{"formula": "La5Rh", "sg": "C2/m", "xc": "r²SCAN", "E above hull [meV per atom]": 56, "cohesive energy per atom [eV per atom]": 4.44, "D(E_F) [per eV per atom]": 0.89, "γ_band [mJ/(mol K²)]": 12.54, "mass per unit volume [g/cm³]": 6.56}
{"formula": "Sr3As4", "sg": "Fdd2", "xc": "r²SCAN+rVV10", "C_V,m at 50 K [J/(mol K)]": 72.8, "C_V,m at 100 K [J/(mol K)]": 131.6, "C_V,m at 200 K [J/(mol K)]": 161.7, "C_V,m at 298 K [J/(mol K)]": 168.7, "C_V,m at 600 K [J/(mol K)]": 172.9, "C_V,m at 1000 K [J/(mol K)]": 174.3}
{"formula": "MnFe3B4", "sg": "Pmm2", "xc": "PBEsol+DMFT", "electronic specific heat coefficient C_el/T [mJ/(mol K²)]": 136.40}
{"formula": "Sr2LaIrO6", "sg": "P21/c", "xc": "r²SCAN", "E above hull [meV per atom]": 34, "cohesive energy per atom [eV per atom]": 5.68, "D(E_F) [per eV per atom]": 0.23, "γ_band [mJ/(mol K²)]": 5.4, "mass per unit volume [g/cm³]": 6.79, "formation enthalpy with spin-orbit coupling [eV per atom]": -2.525}